crystal, space group, case, functional, remark, result, experiment
BaSr2PbTe4, #47, "temperature: 600, bands: hse06, doping: 21", "Boltzmann transport at a constant relaxation time (r²SCAN's bands fitted to HSE06's, with spin-orbit coupling)", -, Seebeck coefficient with 10²¹ holes per cm³ at 600 K from the bands alone 132 μV/K; conductivity mass with 10²¹ holes per cm³ at 600 K 0.92 mₑ; complexity factor with 10²¹ holes per cm³ at 600 K 4.6; peak power factor with holes at 600 K for 10 fs 59.0 μW/(cm K²); peak power factor with holes at 600 K for 10 fs along the best axis 111.9 μW/(cm K²); ratio of the best axis's peak power factor with holes at 600 K to the worst axis's at that doping 3.8, -
RuCl2F, #71, -, r²SCAN+rVV10, -, site moments (Ru) 0.60 μB; site moments (F) 0.10 μB, -
Fe(100)/hexagonal Si3N4(10-10) interface, -, -, r²SCAN+rVV10, this method failed a lab check: work of separation, work of separation 2.81 J/m², -
Sr2Ni3AuSb4, #115, -, DFT (r2SCAN), -, density 7.91 g/cm³, -
Na3Ce2NpS6, #12, -, DFT (r2SCAN), -, distance to the next valence band of its spin 0.00 eV; distance to the valence top of the other spin 2.19 eV, -
"interface of β-Ga2O3 with β-Al1.25In0.25Ga0.5O3, pseudomorphic on β-Al1.25In0.25Ga0.5O3(010)", -, -, a dielectric-dependent hybrid + SOC, -, electron barrier from the first layer into the second 0.747 eV; calculated first layer's gap 5.152 eV; calculated second layer's gap 6.031 eV, -
monoclinic ZrO2, -, V_O-Ta_Zr pair, hybrid DFT (HSE06), -, net spin moment (charge +3) 0 μB; net spin moment (charge +2) 1 μB; net spin moment (charge +1) 0 μB; net spin moment (charge 0) 1 μB; net spin moment (charge -1) 0 μB; net spin moment (charge -3) 0 μB, -
Am(BF4)3, #176, -, DFT (r2SCAN), -, energy above hull 0.0 meV/atom; cohesive energy 5.27 eV/atom; density 4.10 g/cm³; formation energy with spin-orbit coupling -3.309 eV/atom, -
tetragonal spinel MgMn2O4, -, "V_O^0, O-rich", r²SCAN+U, -, change of net moment 0.0 μB, -
AlN, #216, "Ru_Al, doped with 6.25% ruthenium", hybrid DFT (HSE06), doubtful, calculated widest gap near the Fermi level 1.998 eV; net spin moment of the cell 0.251 μB; largest spin moment on one atom 0.118 μB, "undoped AlN (zincblende, F-43m): band gap = 5.34 eV"
InNb6Te8, #174, -, DFT (r2SCAN), -, volume 24.8 Å³ per atom, -
Al2(CN2)3, #167, (11-20)-oriented surface, DFT (r2SCAN), -, surface energy 0.65 J/m², -